Calculated properties

r²SCAN gives monoclinic Au1 O4 P1 (C2/c) (remark: doubtful: two programs disagree under PBEsol) a mean linear thermal expansion coefficient at 300 K of 6.024 10⁻⁶/K.
GGA-PBEsol gives BeO (P42/mnm) (remark: doubtful: two programs disagree under PBEsol) a mean linear thermal expansion coefficient at 300 K of 4.294 10⁻⁶/K and a mean Grüneisen parameter at 300 K of 0.860. In experiments on BeO (P63mc), the Grüneisen parameter is 1.19 (298 K). In experiments on BeO (zincite (ZnO) type, P63mc), the linear thermal expansion coefficient is 8 10⁻⁶/K (298 to 573 K).